Task: estimate the r²SCAN+rVV10 result for DyBiSe3 (#62).
Answer: shear modulus G 24 GPa and modulus of elasticity 61 GPa